Formula & Space group & Functional & Remark & ΔE_mix vs. P63mc ZrOTe and P63mc ZrOS [meV per atom] \\
\hline
Zr2O2TeS & Cm & MS-PBEl & doubtful: it includes the strain energy of another functional's geometry & 36.73 \\